r2SCAN meta-GGA run on Ba4BiTe2Br [I4/mmm] finished: volume of the conventional unit cell = 699.2 Å³, number of formula units Z = 2, volume per atom = 43.70 Å³
r2SCAN meta-GGA run on RuZnSn [Cmcm] finished: volume of the conventional unit cell = 193.4 Å³, number of atoms in the cell = 12, volume per atom = 16.12 Å³
SevenNet-l3i5 (machine-learned potential) run on hexagonal gadolinium oxide finished: volume of the conventional unit cell (Z = 1) = 72.52 Å³, volume per atom = 14.50 Å³
DFT (PBE) run on TiMo3CN [Imm2] finished: volume of the conventional unit cell = 147.1 Å³, number of formula units Z = 2, volume per atom = 12.26 Å³
r2SCAN+rVV10 run on 3R-molybdenum ditelluride finished: volume of the conventional unit cell (hexagonal axes, Z = 3) = 232.4 Å³, volume per atom = 25.82 Å³
r2SCAN meta-GGA run on La6Ag3Au [P21/m, No. 11] finished: volume of the conventional unit cell = 596.0 Å³, number of formula units Z = 2, volume per atom = 29.80 Å³
DFT (PBEsol) run on PdSn4 [Ccce, No. 68] finished: volume of the conventional unit cell (20 atoms) = 471.3 Å³
HSE06 hybrid DFT run on La2Ga2In2O [I4/mmm, No. 139] finished: volume of the conventional unit cell = 344.1 Å³, number of atoms in the cell = 14
HISS run on NaCoO2 (sodium cobalt oxide) [P4/nmm, No. 129] (remark: not the ground state) finished: volume of the conventional unit cell (Z = 2) = 100.2 Å³
r2SCAN+rVV10 run on CaPbMo2O8 [I-4] finished: volume of the conventional unit cell (24 atoms) = 330.0 Å³, volume per atom = 13.75 Å³
DFT (PBEsol) run on Au9Sn [C2/m] finished: volume of the conventional unit cell = 351.3 Å³, number of formula units Z = 2
DFT-LDA run on CsAgPdSe2 [Imm2, No. 44] finished: volume of the conventional unit cell = 262.1 Å³, number of atoms in the cell = 10
r2SCAN+D4 run on hexagonal hafnium diboride finished: volume of the conventional unit cell = 29.40 Å³, number of formula units Z = 1
r2SCAN meta-GGA run on K3Bi3SnO8 [R-3m, No. 166] finished: volume of the conventional unit cell (hexagonal axes, 45 atoms) = 801.0 Å³
r2SCAN+D3(BJ) run on Ga2NP [Cm, No. 8] finished: volume of the conventional unit cell = 123.5 Å³, number of formula units Z = 2, volume per atom = 15.44 Å³
MACE-MPA-0 (machine-learned potential) run on FeRu4Co4Ni [P4/m] finished: volume of the conventional unit cell = 123.0 Å³, number of atoms in the cell = 10, volume per atom = 12.30 Å³
MACE-MPA-0 (machine-learned potential) run on PtCrO2 [C2/m, No. 12] (remark: doubtful) finished: volume of the conventional unit cell (8 atoms) = 94.89 Å³
BEEF-vdW run on Rb2CaH4 [I4/mmm, No. 139] finished: volume of the conventional unit cell (14 atoms) = 311.0 Å³
PBE+D3(BJ) run on ZrAsBr [P3m1] finished: volume of the conventional unit cell (Z = 1) = 75.84 Å³, volume per atom = 25.28 Å³
r2SCAN meta-GGA run on Ge4SeTe3 [Cmmm, No. 65] finished: volume of the conventional unit cell = 407.7 Å³, number of formula units Z = 2
DFT (PBE) run on NaTaO3 [R3c] finished: volume of the conventional unit cell (hexagonal axes, Z = 6) = 366.4 Å³
PET-OMat-S (machine-learned potential) run on NiAuCu2In8 [I4/mmm, No. 139] finished: volume of the conventional unit cell (24 atoms) = 527.6 Å³
TM run on MgPb5 [P-62m, No. 189] finished: volume of the conventional unit cell (6 atoms) = 171.0 Å³
DFT-LDA run on Y2Pt3CuAl2 [P3m1, No. 156] finished: volume of the conventional unit cell (8 atoms) = 141.0 Å³